First-principles data

amorphous Nb0.8Ta0.2O2.14N0.24 on Si / dielectric-dependent PBE0 (remark: a learned potential made the glass; this method failed its lab check) / theoretical gate dielectric bandgap: 4.422 eV